Calculated properties

* CoCu2Al (Pmmm): HSE06 (remark: doubtful: it includes the strain energy of another functional's geometry) formation energy 0.0 eV/atom